Calculated properties

Ni6Cu5Ge (Immm) by r2SCAN => Ni 3d orbital occupancy per atom 8.9, occupied Ni 3d band centre relative to EF -1.57 eV, Cu 3d orbital occupancy per atom 9.7, occupied Cu 3d band centre relative to EF -2.88 eV, Ge 4s orbital occupancy per atom 1.5, occupied Ge 4s band centre relative to EF -9.85 eV
MgCu2-type HoAl2 by r2SCAN => Ho 5d orbital occupancy per atom 2.2, occupied Ho 5d band centre relative to EF -1.89 eV, Al 3p orbital occupancy per atom 2.2, occupied Al 3p band centre relative to EF -3.14 eV
Cu2 In1 Ti2 (P4/mbm, tetragonal) by r2SCAN => In 5p orbital occupancy per atom 2.7, occupied In 5p band centre relative to EF -3.19 eV
Al2 C2 Ta1 Ti3 (P3m1, trigonal) by r2SCAN => C 2p orbital occupancy per atom 3.3, occupied C 2p band centre relative to EF -3.72 eV
In1 Sc1 Te3 Zn1 (Cmcm, orthorhombic) by r2SCAN+rVV10 => Zn 3d orbital occupancy per atom 10, occupied Zn 3d band center relative to the valence band maximum -7.57 eV, Sc 3d orbital occupancy per atom 1.7, occupied Sc 3d band center relative to the valence band maximum -2.55 eV, In 5s orbital occupancy per atom 1.9, occupied In 5s band center relative to the valence band maximum -3.67 eV
Cu8Au2Ga (P-1) by r2SCAN => Ga 4p orbital occupancy per atom 2.9, occupied Ga 4p band centre relative to EF -4.13 eV
Rb3NaCe2Se6 (C2/m) by r2SCAN+rVV10 => Rb 4p orbital occupancy per atom 6.0, occupied Rb 4p band center relative to the valence band maximum -10.06 eV, Ce 5d orbital occupancy per atom 2.1, Ce 4f orbital occupancy per atom 1.0, occupied Ce 4f band center relative to the valence band maximum -0.35 eV, Se 4p orbital occupancy per atom 4.8
Au5 Pd4 (Immm, orthorhombic) by r2SCAN => Pd 4d orbital occupancy per atom 9.4, occupied Pd 4d band centre relative to EF -2.02 eV, Au 5d orbital occupancy per atom 9.7, occupied Au 5d band centre relative to EF -3.99 eV
Ag1 Ir3 Sb4 Sr2 (P-4m2, tetragonal) by r2SCAN => Sb 5p orbital occupancy per atom 3.6, occupied Sb 5p band centre relative to EF -3.81 eV
In2 Mg1 O6 V1 (P1, triclinic) by r2SCAN+U => In 5s orbital occupancy per atom 0.5, occupied In 5s band center relative to the valence band maximum -5.98 eV, In 5p orbital occupancy per atom 0.7, occupied In 5p band center relative to the valence band maximum -4.40 eV, V 3d orbital occupancy per atom 2.9, occupied V 3d band center relative to the valence band maximum -3.43 eV
La1 Pt2 Sr1 Zn2 (P-3m1, trigonal) by r2SCAN => La 5d orbital occupancy per atom 2.3, occupied La 5d band centre relative to EF -2.84 eV, La 4f orbital occupancy per atom 0.2, occupied La 4f band centre relative to EF -2.28 eV, Pt 5d orbital occupancy per atom 9.3, occupied Pt 5d band centre relative to EF -3.18 eV
V3Si2 (P4/mbm) by r2SCAN => V 3d orbital occupancy per atom 4.1, occupied V 3d band centre relative to EF -2.11 eV, Si 3p orbital occupancy per atom 3.0, occupied Si 3p band centre relative to EF -4.25 eV
C12H12N2O5 (P-1, triclinic) by r2SCAN+rVV10 => N 2p orbital occupancy per atom 2.7, occupied N 2p band center relative to the valence band maximum -6.17 eV
Bi2 Ir1 Sc6 (P-62m, hexagonal) by r2SCAN => Sc 3d orbital occupancy per atom 1.8, occupied Sc 3d band centre relative to EF -1.79 eV, Ir 5d orbital occupancy per atom 8.0, occupied Ir 5d band centre relative to EF -3.09 eV, Bi 6s orbital occupancy per atom 1.7, occupied Bi 6s band centre relative to EF -11.64 eV
La3 Li1 Mn1 O8 Sr1 (Amm2, orthorhombic) by r2SCAN+U => O 2p orbital occupancy per atom 4.9, occupied O 2p band center relative to the valence band maximum -1.91 eV
Co1 In4 Ni1 Sc2 (Amm2, orthorhombic) by r2SCAN => Sc 3d orbital occupancy per atom 1.8, occupied Sc 3d band centre relative to EF -1.68 eV, Co 3d orbital occupancy per atom 8.0, occupied Co 3d band centre relative to EF -1.49 eV, Ni 3d orbital occupancy per atom 8.9, occupied Ni 3d band centre relative to EF -1.79 eV
Cd2 Na3 O6 Os1 (C2/m, monoclinic) by r2SCAN => Cd 4d orbital occupancy per atom 9.9, occupied Cd 4d band center relative to the valence band maximum -7.52 eV, Os 5d orbital occupancy per atom 5.3, occupied Os 5d band center relative to the valence band maximum -4.10 eV, O 2p orbital occupancy per atom 5.1, occupied O 2p band center relative to the valence band maximum -3.17 eV
Mo1 Ta6 (R-3m, rhombohedral) by r2SCAN => Ta 5d orbital occupancy per atom 4.0, occupied Ta 5d band centre relative to EF -1.80 eV, Mo 4d orbital occupancy per atom 5.3, occupied Mo 4d band centre relative to EF -1.89 eV
Au1 Cr1 S3 Sn1 (Cmcm, orthorhombic) by r2SCAN => Au 5d orbital occupancy per atom 9.5, occupied Au 5d band center relative to the valence band maximum -4.12 eV, Cr 3d orbital occupancy per atom 4.7, occupied Cr 3d band center relative to the valence band maximum -2.66 eV, Sn 5s orbital occupancy per atom 1.7, occupied Sn 5s band center relative to the valence band maximum -6.16 eV
Ce1 Cu2 P2 Rb1 (P-3m1, trigonal) by r2SCAN => Rb 4p orbital occupancy per atom 6.0, occupied Rb 4p band centre relative to EF -12.53 eV, Ce 5d orbital occupancy per atom 2.2, Ce 4f orbital occupancy per atom 1.1, occupied Ce 4f band centre relative to EF -0.40 eV, Cu 3d orbital occupancy per atom 9.7
Fr2 In1 Na1 Sb2 (Ibam, orthorhombic) by r2SCAN+rVV10 => In 5s orbital occupancy per atom 1.2, occupied In 5s band center relative to the valence band maximum -5.38 eV, In 5p orbital occupancy per atom 1.9, Sb 5s orbital occupancy per atom 1.7, occupied Sb 5s band center relative to the valence band maximum -8.28 eV, Sb 5p orbital occupancy per atom 4.2
Ag1 Au5 Zn6 (Cmmm, orthorhombic) by r2SCAN => Ag 4d orbital occupancy per atom 9.9, occupied Ag 4d band centre relative to EF -5.40 eV, Au 5d orbital occupancy per atom 9.8, occupied Au 5d band centre relative to EF -5.16 eV, Zn 3d orbital occupancy per atom 10, occupied Zn 3d band centre relative to EF -7.92 eV
Li2Au4AlSn (R-3m) by r2SCAN => Sn 5p orbital occupancy per atom 3.1, occupied Sn 5p band centre relative to EF -3.63 eV
Ba1 Cu1 Si3 Y1 (Fmmm, orthorhombic) by r2SCAN => Si 3p orbital occupancy per atom 3.3, occupied Si 3p band centre relative to EF -3.27 eV
In1 Pd6 Sb1 Sr2 (C2/m, monoclinic) by r2SCAN => Sb 5s orbital occupancy per atom 1.6, occupied Sb 5s band centre relative to EF -10.20 eV, Sb 5p orbital occupancy per atom 3.6, occupied Sb 5p band centre relative to EF -3.54 eV
Ag1 Fe1 O1 Se1 (P4/nmm, tetragonal) by r2SCAN => Se 4p orbital occupancy per atom 4.8, occupied Se 4p band center relative to the valence band maximum -3.40 eV
Cl2 F4 K2 Sn1 (I4/mmm, tetragonal) by r2SCAN => K 3p orbital occupancy per atom 6.0, occupied K 3p band center relative to the valence band maximum -10.00 eV, Sn 5s orbital occupancy per atom 0.7, occupied Sn 5s band center relative to the valence band maximum -5.64 eV, Sn 5p orbital occupancy per atom 0.8, occupied Sn 5p band center relative to the valence band maximum -3.03 eV
Sr2Al2Si3 (C2/m) by r2SCAN => Al 3p orbital occupancy per atom 2.0, occupied Al 3p band centre relative to EF -3.91 eV, Si 3p orbital occupancy per atom 3.5, occupied Si 3p band centre relative to EF -2.04 eV
Ba1 Ga2 Ni4 Y2 (C2/m, monoclinic) by r2SCAN => Ga 4s orbital occupancy per atom 1.3, occupied Ga 4s band centre relative to EF -6.89 eV, Ga 4p orbital occupancy per atom 2.7, occupied Ga 4p band centre relative to EF -2.63 eV
Co1 Fe1 Ge2 Y1 (I-4m2, tetragonal) by r2SCAN => Y 4d orbital occupancy per atom 2.2, occupied Y 4d band centre relative to EF -2.88 eV, Fe 3d orbital occupancy per atom 6.7, occupied Fe 3d band centre relative to EF -3.12 eV, Co 3d orbital occupancy per atom 7.9, occupied Co 3d band centre relative to EF -2.24 eV
O6 Ru1 Te2 (P2_1/c, monoclinic) by r2SCAN => Ru 4d orbital occupancy per atom 5.9, occupied Ru 4d band center relative to the valence band maximum -3.61 eV, Te 5s orbital occupancy per atom 1.4, occupied Te 5s band center relative to the valence band maximum -9.38 eV, Te 5p orbital occupancy per atom 1.9, occupied Te 5p band center relative to the valence band maximum -5.32 eV
Al1 Pu2 Rh3 (R-3m, rhombohedral) by r2SCAN => Pu 6d orbital occupancy per atom 2.4, occupied Pu 6d band centre relative to EF -2.85 eV, Pu 5f orbital occupancy per atom 5.3, occupied Pu 5f band centre relative to EF -1.25 eV, Rh 4d orbital occupancy per atom 8.3, occupied Rh 4d band centre relative to EF -2.68 eV